formula, symmetry, method, result, measured
Hf₃Rh₂In₃, P-62m, r2SCAN, plasma frequency 3.7 eV; Fermi velocity vF (rms) 0.50 ×10⁶ m/s; logarithmic moment ωln of the Eliashberg function 12 meV; α²F(ω)/ω-weighted RMS phonon energy 14 meV; electron-phonon coupling constant λ times mean square phonon energy 61 meV²; median phonon energy weighted by α²F(ω)/ω 12 meV, -
CaPtSi₃, I4mm, PBEsol + SOC, plasma frequency 4.5 eV; Fermi velocity vF (rms) 0.69 ×10⁶ m/s; total DOS at the Fermi level (both spins) 0.28 per eV per atom; electron-phonon coupling strength 0.44; transport EPC parameter 0.43; phonon energy ħω where cumulative λtr(ω) reaches λtr/2 20 meV, -
Sc₂Ga₂Te, R-3m, PBEsol + SOC, plasma energy ħω_p along a 2.6 eV; plasma energy along the c axis 2.9 eV, -
Cu₇Al, Fm-3m, r2SCAN, plasma frequency 7.9 eV; Fermi velocity vF (rms) 1.01 ×10⁶ m/s; logarithmic moment ωln of the Eliashberg function 18 meV; α²F(ω)/ω-weighted RMS phonon energy 22 meV; electron-phonon coupling constant λ times mean square phonon energy 86 meV²; median phonon energy weighted by α²F(ω)/ω 18 meV, -
Fe13Ge3, Pm-3m, PBEsol, spin-resolved plasma frequency (majority channel) 2.5 eV; electron-phonon coupling strength in the majority-spin channel 0.22; electron–phonon transport coupling constant λtr for majority-spin carriers 0.23; minority-spin plasma energy 2.0 eV; minority-spin density of states at the Fermi level 0.67 per eV per atom; EPC constant λ for minority-spin electrons 0.61, -
CaBi, P6₃/mmc, PBEsol + SOC, plasma energy ħω_p along a 1.5 eV; plasma energy along the c axis 7.1 eV, -
Hf₃Se₂, I4/mmm, r2SCAN, plasma frequency 3.5 eV; Fermi velocity vF (rms) 0.60 ×10⁶ m/s; logarithmic moment ωln of the Eliashberg function 11 meV; α²F(ω)/ω-weighted RMS phonon energy 13 meV; electron-phonon coupling constant λ times mean square phonon energy 50 meV²; median phonon energy weighted by α²F(ω)/ω 11 meV, -
MgIr₂, P6₃/mmc, PBEsol + SOC, plasma frequency 3.6 eV; Fermi velocity vF (rms) 0.33 ×10⁶ m/s; logarithmic moment ωln of the Eliashberg function 13 meV; α²F(ω)/ω-weighted RMS phonon energy 15 meV; electron-phonon coupling constant λ times mean square phonon energy 130 meV²; median phonon energy weighted by α²F(ω)/ω 14 meV, -
alpha-Zr, P6₃/mmc, r2SCAN, plasma frequency 4.1 eV; Fermi velocity vF (rms) 0.45 ×10⁶ m/s; total DOS at the Fermi level (both spins) 0.72 per eV per atom; electron-phonon coupling strength 0.54; transport EPC parameter 0.60; phonon energy ħω where cumulative λtr(ω) reaches λtr/2 11 meV, electron–phonon coupling constant 0.41 (hcp)
NiCuSb₂, P-3m1, PBEsol + SOC, plasma energy ħω_p along a 6.6 eV; plasma energy along the c axis 5.2 eV, -
ZrSiTe, P4/nmm, r2SCAN, plasma energy ħω_p along a 4.2 eV; plasma energy along the c axis 1.1 eV, -
Y2MgGe2, P4/mbm, r2SCAN, plasma frequency 2.7 eV; Fermi velocity vF (rms) 0.51 ×10⁶ m/s; total DOS at the Fermi level (both spins) 0.24 per eV per atom; electron-phonon coupling strength 0.19; transport EPC parameter 0.21; phonon energy ħω where cumulative λtr(ω) reaches λtr/2 19 meV, -